DFT results

scandium trialuminide (ScAl3) [R-3m] / LDA / cell volume V (hexagonal axes) 591.2 Å³ / number of formula units Z 9 / volume per atom 16.42 Å³
MgCoO2 [P3m1] / PET-OMat-S (machine-learned potential) / cell volume V (Z = 3) 147.1 Å³
ZrTi2 [P6/mmm] / GGA-PBEsol / cell volume V (3 atoms) 55.74 Å³
Sc4GaN3 [P63/mmc] / r²SCAN / cell volume V 216.5 Å³ / number of atoms in the cell 16 / volume per atom 13.53 Å³
SbAlPAs [Cm] / r²SCAN / cell volume V (16 atoms) 389.1 Å³
Cs2PdP2 [Cmcm] / r2SCAN+rVV10 / cell volume V (20 atoms) 595.2 Å³
LaYBi [P4/nmm] / PET-MAD-S 1.6 (machine-learned potential) / cell volume V 193.1 Å³ / number of formula units Z 2
Hg3In [Pmmn] / GGA-PBE / cell volume V 217.8 Å³ / number of formula units Z 2